Simulation summary

DFT-r2SCAN gives Pr3NdZr4O14 (R-3m, #166) a Zr–O nearest-neighbor distance of 2.10 Å, a Nd–O nearest-neighbor distance of 2.31 Å and a Pr–O nearest-neighbor distance of 2.33 Å.
r2SCAN+rVV10 gives Y8NiTe4Se3 (R-3m, #166) an Y–Ni nearest-neighbor distance of 2.68 Å, an Y–Se nearest-neighbor distance of 2.88 Å and an Y–Te nearest-neighbor distance of 3.07 Å.
r2SCAN+U gives ZnMnSnF6 (P-31c) a Zn–F nearest-neighbor distance of 2.04 Å, a Mn–F nearest-neighbor distance of 2.12 Å and a Sn–F nearest-neighbor distance of 2.42 Å.
DFT-r2SCAN predicts that TiTaNiPt (P4mm) has a Ta–Ni nearest-neighbor distance of 2.56 Å and a Ti–Pt nearest-neighbor distance of 2.63 Å.
DFT-r2SCAN gives CsRbRu2O8 (C2/m, #12) a Ru–O nearest-neighbor distance of 1.72 Å, a Rb–O nearest-neighbor distance of 2.83 Å and a Cs–O nearest-neighbor distance of 3.37 Å.
DFT-r2SCAN gives Mg4Pt2GeSi (P-6m2, #187) a Pt–Ge nearest-neighbor distance of 2.50 Å, a Pt–Si nearest-neighbor distance of 2.50 Å, a distance between nearest magnesium atoms of 2.80 Å and a Mg–Pt nearest-neighbor distance of 2.83 Å.
DFT-r2SCAN gives MoNiPt2 (Pmmm, #47) a distance between nearest platinum atoms of 2.63 Å and a Mo–Ni nearest-neighbor distance of 2.67 Å.
r2SCAN+U gives K2PuF6 (Immm) a Pu–F nearest-neighbor distance of 2.19 Å and a K–F nearest-neighbor distance of 2.66 Å.